DFT results

DFT-PBEsol gives HfZrO₄ [Cmmm] a volume of the unit cell (12 atoms) of 151.1 Å³. PET-OMat-S (machine-learned potential) predicts that HgZnTe₂ [P-4m2] has a volume of the unit cell (4 atoms) of 132.2 Å³. r2SCAN+rVV10 predicts that BiCuI₄ [P4₁22] has a volume of the unit cell (Z = 4) of 890.2 Å³. PBE+D3(BJ) predicts that AlB₇P₈ [Imm2] has a volume of the unit cell (32 atoms) of 522.4 Å³. DFT-PBEsol predicts that NaBaZrBiO₆ [F-43m] has a volume of the unit cell (40 atoms) of 575.8 Å³ and a volume per atom of 14.39 Å³. TM predicts that RuIr₂Ge [Fm-3m] (remark: doubtful) has a volume of the unit cell (16 atoms) of 229.7 Å³. vdW-DF2 gives Sc2Te2S [R-3m] a volume of the unit cell (hexagonal axes) of 435.1 Å³ and a number of atoms in the cell of 15. DFT-PBEsol predicts that Pt₂Au [Fd-3m] has a volume of the unit cell of 400.1 Å³, a number of atoms in the cell of 24 and a volume per atom of 16.67 Å³. DFT (r2SCAN) predicts that Ti₄CN₃ [P2/c] has a volume of the unit cell (16 atoms) of 154.2 Å³. hybrid DFT (HSE06) gives Nb₆Cd₃Ag [Amm2] a volume of the unit cell (20 atoms) of 376.5 Å³ and a volume per atom of 18.82 Å³. DFT (r2SCAN) predicts that Cr2ThO6 [C2/m] has a volume of the unit cell of 215.3 Å³ and a number of atoms in the cell of 18. DFT-PBEsol gives NbPt [P4/mmm] a volume of the unit cell (2 atoms) of 31.67 Å³ and a volume per atom of 15.84 Å³.